Calculated properties

PET-OMat-S (machine-learned potential) predicts that ordered PbS0.8Se0.2 (Immm) has a unit cell volume of 553.4 Å³ and a number of atoms in the cell of 20.
r2SCAN-L gives Hf3Cu4Si2 (P-62m) a volume of the unit cell (Z = 1) of 135.3 Å³.
HSE predicts that SrCaNi2Zn (Imm2) has a unit cell volume (10 atoms) of 210.2 Å³ and a volume per atom of 21.02 Å³.
r²SCAN gives Na7NbO6 (R3) a cell volume (hexagonal axes) of 543.3 Å³ and a number of formula units Z of 3.
HSE gives Ca9Sc2O12 (C2/m) a unit cell volume (92 atoms) of 1264 Å³ and a volume per atom of 13.74 Å³.
GGA-PBEsol predicts that Zr4Co4AlIn (C2/m) has a cell volume V of 321.3 Å³ and a number of atoms in the cell of 20.
r²SCAN predicts that Ag3PtF7 (Cm) has a cell volume of 318.1 Å³ and a number of formula units Z of 2.
MS-PBEl predicts that PbBi2HfO6 (R3) has a unit cell volume (hexagonal axes, 30 atoms) of 485.6 Å³.